Computed values

ErCo9Si2 (space group I4_1/amd) by r2SCAN -> net magnetisation without the 4f contribution 12.58 μB per formula unit, magnetization μ₀M without 4f moments 1.01 T, percentage spin polarisation at EF without 4f moments -47
amorphous Al51Mg29Y20 oxynitride with 11% N by r²SCAN+rVV10 (remark: a learned potential made the glass; this method failed its lab check; its conductivities tend to be low) -> 600 K thermal conductivity by the Allen-Feldman (AF) method 1.39 W/(m·K)
Ge3C4 (space group R3m) by r2SCAN -> crystallographic density Dx 5.301 g/cm3, average nearest-neighbor distance 1.772 Å, a-axis length 3.019 Å, unit-cell edge length c 63.34 Å, ⟨d⟩ from the C site to its 4 NNs 1.804 Å
Sc2RuZn3 (space group R-3m) by r2SCAN -> scandium 3d density of states at the Fermi energy per eV per scandium atom 0.85, ruthenium 4d density of states at the Fermi energy per eV per ruthenium atom 0.46, zinc 3d density of states at the Fermi energy per eV per zinc atom 0.014
Al2AsSb (space group P-4m2), under uniaxial strain of -1% in the [110] direction by PBEsol -> total energy per atom referenced to zero strain 0.499 meV atom⁻¹, uniaxial normal stress (compression negative) -0.607 GPa
SrNiRu2O8 (space group C2/m) by r²SCAN+U -> valence-band separation Ev1 − Ev2 within the VBM spin channel 0.17 eV
SrMg2BiSb (space group P3m1) by r²SCAN + spin-orbit coupling -> electronic band gap at the r2SCAN+SOC level 0.77 eV
NdPdBi (space group F-43m), for T = 300 K by r²SCAN+rVV10 -> median mean free path of heat carriers 29 nm, median speed of heat-carrying phonons 1.9 km/s, κ-weighted median phonon relaxation time 13 ps
Ho2UO6 (space group Immm) by HSE06 (remark: 4f levels left out) -> computed minimum direct band gap 3.16 eV, computed band gap with SOC 2.94 eV, computed spin-orbit-corrected direct band-gap energy 3.05 eV
diamond (carbon), nearest-neighbor B_C–Si_C pair by r2SCAN -> (+/0) level relative to the valence band maximum -0.07 eV, (0/-) level relative to the valence band maximum 1.10 eV
MgCd2SSe2 (space group Cmc2_1) by HSE06 -> computed band gap Eg 2.51 eV
K2CaSi2O5(CO3) (space group P6_322) by r2SCAN -> potassium electric field gradient (Vzz) -0.52 ×10²¹ V/m², quadrupole asymmetry parameter for potassium 0.00, magnitude of e²qQ/h at the K site 0.755 MHz, K NQR frequency ν_NQR (highest line) 0.378 MHz, calcium electric field gradient (Vzz) -2.35 ×10²¹ V/m², quadrupole asymmetry parameter for calcium 0.00
C16H14BaO8 (space group C2/c) by HSE06 -> computed minimum direct band gap 4.21 eV, computed band gap with SOC 4.19 eV
CaLa2Pd9 (space group P4/mmm) by r2SCAN -> imaginary part of the interband dielectric function at 3 eV 16, imaginary part of the interband dielectric function at 5 eV 11
La3AgC (space group C2/m) by r2SCAN -> compression modulus 41 GPa
TlAuCl2F2 (space group C2/c) by r²SCAN+rVV10 shifted to the HSE06 gap -> n∞ 2.00, clamped-ion dielectric permittivity ε(∞) 4.01, n(589 nm) 2.11, Δn (long-wavelength limit) 0.109, birefringence Δn at 589 nm 0.148, optical absorption edge at 1 μm⁻¹ (direct transitions only) 2.60 eV
lanthanum formate (space group R3m) by r2SCAN -> hole effective mass along [001] 0.90 m₀
La6RhO12 (space group R-3), for T = 300 K by r2SCAN -> median mean free path of heat carriers 55 nm, median speed of heat-carrying phonons 2.7 km/s, κ-weighted median phonon relaxation time 15 ps
MgCo (space group P4/mmm) by HSE06 -> magnetic moment per atom 0.86 Bohr magnetons per atom
manganese disulfide (space group R-3m), nanosheet, 2L by r²SCAN+rVV10 -> surface electron affinity 5.46 eV
InPCl6 (space group P312) by vdW-DF-cx -> compression modulus 14 GPa
Pb3ZnTe4 (space group P-43m) by MVS -> computed band gap Eg 0.42 eV
MnRuZn4 (space group P4/mmm) by r2SCAN (remark: doubtful: it relaxed to a cell whose proportions differ from the given one's by over 8%) -> magnetic moment per atom 0.70 Bohr magnetons per atom
NaCr2RhO8 (space group C2/m) by r2SCAN -> enthalpy of formation -1.71 eV per atom